Within hybrid DFT (HSE06), Sn2Pb2SSe3 (P3m1) is found to have a volume of the unit cell of 275.5 Å³, a number of formula units Z of 1 and a volume per atom of 34.44 Å³.
Within r²SCAN+D3, PH2Cl3 (P1) is found to have a unit-cell volume of 388.8 Å³ and a number of atoms in the cell of 18.
Pt4SiGe5 (Imm2) was studied in DFT-PBE, where its volume of the conventional unit cell (20 atoms) equals 450.4 Å³.
Mg3Te2S (Cm) was studied in r²SCAN+D3(BJ), where its cell volume V (Z = 4) equals 708.2 Å³.
AlInN2 (R-3m) was studied in DFT-PBE, where its unit cell volume (hexagonal axes) equals 128.5 Å³ and its number of formula units Z equals 3.
Within PET-OMat-S (machine-learned potential), KNbTe2 (P-6m2) is found to have a unit-cell volume (4 atoms) of 115.7 Å³ and a volume per atom of 28.91 Å³.
HfZrTi2Si4 (Pm) was studied in r²SCAN+SOC, where its unit cell volume equals 128.2 Å³, its number of formula units Z equals 1 and its volume per atom equals 16.02 Å³.
manganese tantalate (Pbcn) was studied in r²SCAN+U, where its unit-cell volume (Z = 4) equals 425.9 Å³.
Within PET-MAD-S 1.6+D3(BJ) (machine-learned potential), Ba4TeSeH4 (Cmmm) is found to have a unit-cell volume of 502.9 Å³ and a number of formula units Z of 2.
Within SevenNet-0 (machine-learned potential), ordered Sn0.5Ge0.5O2 (P21/c) is found to have a unit cell volume (12 atoms) of 133.1 Å³ and a volume per atom of 11.09 Å³.
Within MACE-MPA-0 (machine-learned potential), GaBiO2Te (I4mm) is found to have a volume of the unit cell of 194.5 Å³ and a number of atoms in the cell of 10.
Within DFT-PBEsol, V2TiSi2C5 (P3m1) is found to have a volume of the unit cell of 111.9 Å³ and a number of formula units Z of 1.
Within r²SCAN+D3(BJ), NbNBr (Pmn21) is found to have a unit-cell volume (6 atoms) of 127.9 Å³ and a volume per atom of 21.31 Å³.
Within DFT (r2SCAN), InGa3Al4As8 (R3m) is found to have a volume of the unit cell (hexagonal axes, 48 atoms) of 1128 Å³.
Within DFT-PBEsol, Hf3Fe4Ga (R-3m) is found to have a unit cell volume (hexagonal axes, Z = 3) of 333.7 Å³ and a volume per atom of 13.90 Å³.
MgNi2Si2 (I4/mmm) was studied in DFT-PBEsol, where its volume of the conventional unit cell equals 137.7 Å³, its number of formula units Z equals 2 and its volume per atom equals 13.77 Å³.
Within DFT (LDA), Cd6ZnTe7 (R3m) is found to have a cell volume V (hexagonal axes) of 1371 Å³, a number of formula units Z of 3 and a volume per atom of 32.65 Å³.
Li2AuTaTe4 (C2/m) was studied in DFT (r2SCAN), where its cell volume equals 399.8 Å³ and its number of formula units Z equals 2.
Within DFT (r2SCAN), YHfRh2 (P4/mmm) is found to have a conventional cell volume of 73.80 Å³ and a number of formula units Z of 1.
RuNi (P-3m1) was studied in PET-OMat-S (machine-learned potential), where its conventional cell volume equals 50.05 Å³, its number of formula units Z equals 2 and its volume per atom equals 12.51 Å³.
Within DFT-PBEsol, RhCuNi2Pd2 (I4mm) is found to have a cell volume of 301.0 Å³ and a number of atoms in the cell of 24.
Within DFT-PBEsol, GaSc4N5 (I4/m) is found to have a unit-cell volume of 217.1 Å³, a number of formula units Z of 2 and a volume per atom of 10.86 Å³.
Sr2ZrRuO6 (I4/m) was studied in DFT-PBE, where its unit-cell volume (20 atoms) equals 268.9 Å³ and its volume per atom equals 13.44 Å³.
Within DFT (r2SCAN), BiCu6O8Br (Fm-3m) is found to have a unit cell volume of 789.1 Å³ and a number of formula units Z of 4.
InAuCuBi (P3m1) was studied in PET-MAD-S 1.6 (machine-learned potential), where its unit-cell volume (4 atoms) equals 87.11 Å³.
Within DFT (r2SCAN), Sn2Pb3Si3 (Pm) (remark: doubtful: it relaxed to a cell whose proportions differ from the given one's by over 8%) is found to have a conventional cell volume (8 atoms) of 246.1 Å³.
Within PET-OMAD-S (machine-learned potential), 211 MAX phase Zr2AlC is found to have a volume of the conventional unit cell (Z = 2) of 135.2 Å³.
Sn3Si6C (Imm2) was studied in hybrid DFT (HSE06), where its volume of the unit cell (20 atoms) equals 432.8 Å³.
Within DFT (r2SCAN), Sr2Mg2Au2Si3Ge (C2) is found to have a unit cell volume (20 atoms) of 415.2 Å³.
Zn5STe4 (R3m) was studied in DFT-PBE, where its conventional cell volume (hexagonal axes) equals 833.3 Å³, its number of atoms in the cell equals 30 and its volume per atom equals 27.78 Å³.
WMoS2Se2 (Cm) was studied in PBE+D3(BJ), where its volume of the unit cell (12 atoms) equals 222.1 Å³.
Within r²SCAN+rVV10, RaSr5Te6 (C2/m) is found to have a unit cell volume of 928.6 Å³, a number of formula units Z of 2 and a volume per atom of 38.69 Å³.